1. Rb₃MoF₆ (space group P2₁/c): r²SCAN+U electron DOS effective mass 0.33 m_e, conduction-band effective DOS at room temperature 4.7e+18 cm^-3, energy separation to the next conduction band of the same spin 1.14 eV, ΔE from CBM to opposite-spin CBM 0.17 eV, hole density-of-states effective mass 29 m_e, effective density of states in the valence band at room temperature 4e+21 cm^-3
2. K₂NHS₂O₆ (space group C2/c): r²SCAN electron DOS effective mass 0.55 m_e, conduction-band effective DOS at room temperature 1e+19 cm^-3, energy separation between the two lowest conduction bands 1.20 eV, m_h* 18 m_e, hole density-of-states effective mass 13 m_e, effective density of states in the valence band at room temperature 1.1e+21 cm^-3
3. Fe2SnCl8 (space group C2/m): r²SCAN+U+rVV10 electron DOS effective mass 11 m_e, conduction-band effective DOS at room temperature 9e+20 cm^-3, energy separation to the next conduction band of the same spin 0.13 eV, m_h* 3.3 m_e, hole density-of-states effective mass 4.3 m_e, effective density of states in the valence band at room temperature 2.2e+20 cm^-3
4. NbVCo₂Ge₂ (space group Pm): r²SCAN electron DOS effective mass 0.51 m_e, conduction-band effective DOS at room temperature 9.2e+18 cm^-3, energy separation between the two lowest conduction bands 0.08 eV, m_h* 1.5 m_e, hole density-of-states effective mass 2.4 m_e, effective density of states in the valence band at room temperature 9.1e+19 cm^-3